Computed values

Sc₆SnSb₅ (C2/m, monoclinic) | r²SCAN+rVV10 | shortest Sc–Sb distance: 2.93 Å | shortest Sc–Sn distance: 2.93 Å
Np₃As₄ (I-43d, cubic) | r2SCAN meta-GGA | shortest Np–As distance: 2.95 Å
Sr₈Al (I4/mmm, tetragonal) | r2SCAN meta-GGA | closest Sr–Sr contact distance: 3.76 Å | shortest Sr–Al distance: 3.89 Å
Nb₂WRh₉ (P4/mmm, tetragonal) | r2SCAN meta-GGA | closest Rh–Rh contact distance: 2.69 Å | shortest W–Rh distance: 2.69 Å | shortest Nb–Rh distance: 2.72 Å
K2LaNpTe4 (P2/m) | r²SCAN+rVV10 | shortest Np–Te distance: 3.18 Å | shortest La–Te distance: 3.23 Å | shortest K–Te distance: 3.49 Å
AgAlMo₂O₈ (C2/c, monoclinic) | r2SCAN meta-GGA | shortest Mo–O distance: 1.72 Å | shortest Al–O distance: 1.88 Å | shortest Ag–O distance: 2.35 Å
Mg₄VPt₅ (P4/mmm, tetragonal) | r2SCAN meta-GGA | shortest V–Pt distance: 2.70 Å | shortest Mg–Pt distance: 2.73 Å
MnPdAuIn (F-43m) | r2SCAN meta-GGA | shortest Mn–Au distance: 2.81 Å | shortest Mn–Pd distance: 2.81 Å | shortest Pd–In distance: 2.81 Å
Y5Mg4Ga (P4/mmm) | r2SCAN meta-GGA | shortest Y–Ga distance: 3.13 Å | shortest Y–Mg distance: 3.27 Å
ordered Rb₀.₇₅Na₀.₂₅Pb (Cmcm, orthorhombic) | r2SCAN meta-GGA | closest Pb–Pb contact distance: 3.06 Å | shortest Na–Pb distance: 3.24 Å | shortest Rb–Pb distance: 3.69 Å
CaY₂Rh₉ (R-3m, rhombohedral) | r2SCAN meta-GGA | closest Rh–Rh contact distance: 2.60 Å | shortest Y–Rh distance: 2.99 Å | shortest Ca–Rh distance: 3.03 Å
Fr₃Fe₂Cl₉ (P6₃/mmc, hexagonal) | r²SCAN+U+rVV10 | shortest Fe–Cl distance: 2.29 Å | shortest Fr–Cl distance: 3.63 Å